Computed values

DFT (r2SCAN) run on Fe3CoPt6 [P21/m] finished: E_hull = 47 meV per atom, cohesive energy = 5.54 eV/atom, D(EF) = 0.51 per eV per atom, γ_bare = 12.1 mJ/(mol K²), D_calc = 16.39 g/cm^3, formation energy per atom including spin-orbit coupling = -0.241 eV/atom
r²SCAN+rVV10 run on rhombohedral Ca3Y3MgSe8 [R-3m] finished: E_hull = 31 meV per atom, cohesive energy = 4.99 eV/atom, D(EF) = 0.20 per eV per atom, γ_bare = 7.2 mJ/(mol K²), D_calc = 4.49 g/cm^3
DFT (r2SCAN) run on tetragonal Sr2RhGa7 [P-4m2] finished: E_hull = 60 meV per atom, cohesive energy = 3.40 eV/atom, D(EF) = 0.45 per eV per atom, γ_bare = 10.6 mJ/(mol K²), D_calc = 6.29 g/cm^3
DFT (r2SCAN) run on orthorhombic La2NiS [Cmcm] finished: E_hull = 48 meV per atom, cohesive energy = 5.17 eV/atom, D(EF) = 0.73 per eV per atom, γ_bare = 6.92 mJ/(mol K²), D_calc = 6.17 g/cm^3
DFT (r2SCAN) run on tetragonal Sc4Rh5Zn [P4/mmm] finished: E_hull = 16 meV per atom, cohesive energy = 5.45 eV/atom, D(EF) = 0.25 per eV per atom, γ_bare = 5.9 mJ/(mol K²), D_calc = 7.97 g/cm^3
DFT (r2SCAN) run on tetragonal Zn8Al [I4/mmm] finished: E_hull = 46 meV per atom, cohesive energy = 1.66 eV/atom, D(EF) = 0.24 per eV per atom, γ_bare = 5.13 mJ/(mol K²), D_calc = 6.77 g/cm^3
r²SCAN+rVV10 run on monoclinic RhCuSb6 [C2/m] finished: E_hull = 76 meV per atom, cohesive energy = 3.48 eV/atom, D(EF) = 0.41 per eV per atom, γ_bare = 7.68 mJ/(mol K²), D_calc = 7.33 g/cm^3, formation energy per atom including spin-orbit coupling = -0.139 eV/atom
DFT (r2SCAN) run on Y2MgZn [P4/mmm] finished: E_hull = 41 meV per atom, cohesive energy = 3.06 eV/atom, D(EF) = 0.89 per eV per atom, γ_bare = 8.44 mJ/(mol K²), D_calc = 4.45 g/cm^3